Simulation summary

MoW₃NiSi₇ (No. 25) | r2SCAN | volume of the conventional unit cell (Z = 1): 184.4 Å³
orthorhombic nickel monogermanide (No. 62) | PBEsol | volume of the conventional unit cell: 105.0 Å³ | number of formula units Z: 4 | volume per atom: 13.12 Å³
Ti₆AuAs₂ (No. 189) | r2SCAN+SOC | volume of the conventional unit cell: 148.7 Å³ | number of formula units Z: 1
Ta₂S₅ (No. 12) | PBEsol | volume of the conventional unit cell: 411.6 Å³ | number of formula units Z: 2
Sc₂Nb₂C₃ (No. 123) | r2SCAN | volume of the conventional unit cell (Z = 1): 92.26 Å³
V₂Os (No. 164) | HSE06 | volume of the conventional unit cell (6 atoms): 78.99 Å³
Cs₄LiAlO₄ (No. 82) | PBE | volume of the conventional unit cell (20 atoms): 582.8 Å³
In₅B₂NSb₆ (No. 160) | PBEsol | volume of the conventional unit cell (hexagonal axes): 1136 Å³ | number of formula units Z: 3